Calculated properties

Compound  Symmetry  Method  Remark  Result
CdZn(CO3)2  R-3  r2SCAN  -  unit cell volume (hexagonal axes) 310.8 Å³; number of formula units Z 3
cadmium metagermanate  R-3c  PBEsol  -  cell volume (hexagonal axes) 311.6 Å³; number of atoms in the cell 30
CoCrB3  Cmcm  r2SCAN  -  volume of the unit cell 153.6 Å³; number of atoms in the cell 20; volume per atom 7.680 Å³
GeSn2Te3  C2/m  PET-OMat-S (machine-learned potential)  -  conventional cell volume (12 atoms) 369.9 Å³
B2 MnAu  -  MS2  not the ground state  cell volume V 32.41 Å³; number of atoms in the cell 2
ZrHfBa2S6  P2_1/c  PBEsol  -  unit-cell volume 480.9 Å³; number of formula units Z 2
calcite-type iron(III) borate  -  PBE  -  cell volume V (hexagonal axes) 275.4 Å³; number of atoms in the cell 30
GaBa2SbO6  Fm-3m  LDA  -  unit cell volume (Z = 4) 508.1 Å³